Task: estimate the r²SCAN+U result for CoCdGe2O6 (C2/c, No. 15).
Answer: average spin moment per Co atom including induced moments 3 μB

Q: What does r²SCAN+U give for RbVS2O8 (R-3, No. 148)?
A: The average spin moment per V atom including induced moments is 2 μB.

Task: estimate the r2SCAN result for RhCdTeO6 (P-31c, No. 163).
Answer: average spin moment per Rh atom including induced moments 1 μB

Task: estimate the r2SCAN result for GaAuTi2 (P4/mmm, No. 123).
Answer: average spin moment per Ti atom including induced moments 0.85 μB

Task: estimate the r2SCAN result for PdTiZr2N (P4/mmm, No. 123).
Answer: average spin moment per Ti atom including induced moments 0.82 μB

Q: What does r2SCAN give for AgTi2ZrN (P4/mmm, No. 123)?
A: The average spin moment per Ti atom including induced moments is 0.57 μB.

Task: estimate the r²SCAN+U result for VAlTlF6 (Imma, No. 74).
Answer: average spin moment per V atom including induced moments 3 μB

Task: estimate the r2SCAN result for Ru2NiSr6O12 (C2/m, No. 12).
Answer: average spin moment per Ni atom including induced moments 1.94 μB and average spin moment per Ru atom including induced moments 2.79 μB

Task: estimate the r²SCAN+U+rVV10 result for CsMnBr2Cl (P4/mmm).
Answer: average spin moment per Mn atom including induced moments 5 μB

Q: What does r2SCAN give for Ba2FeRhO6 (Fm-3m)?
A: The average spin moment per Fe atom including induced moments is 6.98 μB.

Task: estimate the r2SCAN result for ScTiIrO6 (P-31c).
Answer: average spin moment per Ir atom including induced moments 2 μB